formula, space group, system, theory, remark, result
Ti2Rh, Cmcm, -, r2SCAN, -, mean Rh Bader volume 21.9 Å3
Ag3BiO3, I41, "interstitial Bi, in equilibrium with the phases into which the crystal would decompose", r²SCAN with HSE06 band edges, further charges may be stable, defect formation energy at mid-gap 4.07 eV
Ba2GaSn6, Fm-3m, -, r2SCAN, -, interband contribution to ε2 at 0.5 eV 44; interband contribution to ε2 at 0.75 eV 58; interband contribution to ε2 at 1 eV 69; interband contribution to ε2 at 1.25 eV 44; interband contribution to ε2 at 1.5 eV 28; interband contribution to ε2 at 2 eV 29
ordered CdS₀.₂₅Se₀.₇₅, "Pmmm, No. 47", -, PBEsol, -, computed electronic band gap 0.00 eV
Na₃GeTaSi₃O₁₂, "Ia-3, No. 206", -, HSE06, -, "computed smallest direct band-gap energy Eg,dir 5.36 eV; calculated density 4.68 g/cm^3; energy above the convex hull of competing phases 40 meV per atom"
ScRuSi₂, "Pnma, No. 62", -, r2SCAN, -, 3d-projected electron count per Sc site in the occupied bands 1.9; occupied Sc 3d band center relative to the Fermi level -2.21 eV; 4d-projected electron count per Ru site in the occupied bands 7.6; occupied Ru 4d band center relative to the Fermi level -2.63 eV; 3p-projected electron count per Si site in the occupied bands 2.8; occupied Si 3p band center relative to the Fermi level -3.55 eV
Ruddlesden-Popper SrSm₂Al₂O₇, -, -, r2SCAN, -, "single-axis rms displacement u_rms (Sr, 0 K) 0.038 Å; single-axis rms displacement u_rms (Sm, 0 K) 0.030 Å; single-axis rms displacement u_rms (Al, 0 K) 0.042 Å; single-axis rms displacement u_rms (O, 0 K) 0.055 Å"
RbPbInBr6, P-31c, -, r²SCAN+rVV10, -, mean Bader effective charge QB of Rb 0.86 e; mean Bader effective charge QB of Pb 1.21 e; mean Bader effective charge QB of In 1.55 e; mean Bader effective charge QB of Br -0.60 e
Ba₄Ta₂WO₁₂, "R3m, No. 160", -, r2SCAN, -, G 64.4 GPa; Young's modulus 164 GPa; Poisson's coefficient ν 0.27; calculated density 7.87 g/cm^3; bulk modulus 119 GPa; universal elastic anisotropy index 0.50
Sn₂TeSe₆, "C2/m, No. 12", "tin-on-selenium antisite (SnSe), 4i site, fractional coordinates 0.5, 0, 0.74, growth regime where this defect forms most readily", r²SCAN+rVV10 with HSE06 band edges, further charges may be stable, formation energy E_f of the defect with charge +4 for a Fermi level at the top of the valence band 0.86 eV; formation energy E_f of the defect with charge +3 for a Fermi level at the top of the valence band 1.30 eV; formation energy E_f of the defect with charge +2 for a Fermi level at the top of the valence band 1.50 eV; formation energy E_f of the defect with charge 0 for a Fermi level at the top of the valence band 2.47 eV
LaRu₂Al₂B(101), "P4/mmm, No. 123", "outermost layer RuB, subsurface Al and, on the other side, outermost layer Al, subsurface LaRu", r2SCAN, -, γ_avg 2.06 J m-2; half the trace of the mean surface stress tensor (tensile positive) 0.6 N/m
LaRhAs, "I4₁md, No. 109", spin-orbit: if heavy, r²SCAN with the coupling to phonons, -, "electronic heat capacity coefficient calculated with r2SCAN, after any correction for spin-orbit interaction 5.46 mJ/(mol K²)"
Zr₅Al₃, "I4/mcm, No. 140", -, PBEsol, the magnetic order is undecided, maximum local magnetic moment 0.04 Bohr magnetons; magnetization 0.02 T; absolute spin polarisation at the Fermi level 1 %
calcium carbide-III, "C2/m, No. 12", -, HSEsol, -, computed Eg^dir 4.049 eV
Ca₅GaSi₂, "I4/mcm, No. 140", -, r2SCAN, "metallic, and in good metals electrons carry most of the heat", bulk-to-shear modulus ratio 1.47; vl 5.51 km/s; transverse acoustic velocity 3.29 km/s; mean sound speed 3.64 km/s; characteristic Debye temperature Θ 358 K; lower limit of lattice thermal conductivity 0.73 W/m·K
RbCaMn₂Br₈, "P-3, No. 147", -, r²SCAN+U+rVV10, -, EFG Vzz (Rb) 0.05 ×10²¹ V/m²; asymmetry parameter of the electric field gradient at Rb 0.00; magnitude of the Rb quadrupole coupling constant 0.174 MHz; frequency of the uppermost Rb NQR line 0.087 MHz; EFG Vzz (Ca) -0.60 ×10²¹ V/m²; asymmetry parameter of the electric field gradient at Ca 0.00
CrPN₃, "Amm2, No. 38", -, r2SCAN, -, nearest-neighbour P–N distance 1.60 Å; nearest-neighbour Cr–N distance 1.90 Å
Mn2Zr2CSi2, I4/mmm, -, r2SCAN, doubtful, enthalpy of formation -0.65 eV atom⁻¹
BaLaO₂I, "P2₁/m, No. 11", -, r²SCAN with spin–orbit coupling, -, valence-band spin splitting Δv 0.00 meV; valence-band spin-splitting coefficient α 0.00 eV Å; CB spin splitting 0.00 meV; CB spin-splitting coefficient α 0.00 eV Å
CuCNH2S2, P212121, -, r²SCAN shifted to the HSE06 gap, -, n∞ 2.26; optical permittivity ε_opt 5.12; RI at 589 nm 2.45; optical anisotropy Δn in the long-wavelength limit 0.398; refractive-index anisotropy at 589 nm 0.549; Abbe no. 6.7
K₄CoP₂S₈, "P-1, No. 2", -, r²SCAN+rVV10, -, average volume per atom 25.1 Å³/atom
BiSF, P63mc, -, HSE06, -, "computed smallest direct band-gap energy Eg,dir 2.67 eV; computed Eg (with SOC) 1.73 eV; computed smallest direct gap including spin–orbit coupling (SOC) 1.94 eV"
ordered Ga₀.₇₅Al₀.₂₅P, "P-43m, No. 215", -, r2SCAN, -, powder SHG coefficient 29.3 pm/V; largest nonlinear optical coefficient d with fundamental and second harmonic polarised in the same direction 40.1 pm/V; refractive index n 2.973; Miller's delta 0.061 pm/V
LaIBr, "Cmcm, No. 63", -, r²SCAN+rVV10, -, nearest-neighbour La–Br distance 3.17 Å; nearest-neighbour La–I distance 3.34 Å
KPb₂InCl₆, "R3, No. 146", -, r²SCAN shifted to the HSE06 gap with spin–orbit coupling, -, n∞ 2.03; optical permittivity ε_opt 4.10; RI at 589 nm 2.13; optical anisotropy Δn in the long-wavelength limit 0.012; refractive-index anisotropy at 589 nm 0.004; Abbe no. 12
amorphous AlPO₄–4H-SiC interface, -, -, r²SCAN with hybrid band edges, a learned potential made the glass, VBO (hole barrier) 2.50 eV
PbMoF₆, "P312, No. 149", uniaxial [0001] strain of +3%, CHGNet 0.3.0 (machine-learned potential), -, total energy per atom referenced to zero strain 1.023 meV per atom; stress along the uniaxial loading direction (positive for tension) 0.608 GPa
Sb₆Se₄S₂Te₃, "P-1, No. 2", -, HSE06+D3, -, calculated density 5.754 g/cm^3; average nearest-neighbor distance 2.682 Å; unit-cell parameter a 7.040 Å; unit-cell parameter b 7.062 Å; unit-cell parameter c 10.22 Å; mean interatomic distance between antimony and its 6 nearest neighbouring atoms 2.959 Å
TiPSe, "Immm, No. 71", -, r2SCAN, -, bulk elastic modulus 118 GPa
IrMoO₅, "Amm2, No. 38", under an applied pressure of 8 GPa, PBEsol, -, density of electronic states g(E) within roughly 0.2 eV on either side of the Fermi level 0.247 states/eV per atom
Lu₃AlO₆, "R-3, No. 148", -, r2SCAN, -, "m*_DOS (electrons) 0.41 m0; conduction-band effective DOS at 300 K 6.6e+18 cm^-3; splitting between the lowest and second-lowest conduction bands 0.50 eV; effective mass of holes 3.0 m0; m*_DOS,h 7.1 m0; valence-band effective DOS at 300 K 4.8e+20 cm^-3"
Sr₂BN₂Br, "R-3m, No. 166", -, r2SCAN, -, G 17 GPa; Young's modulus 47 GPa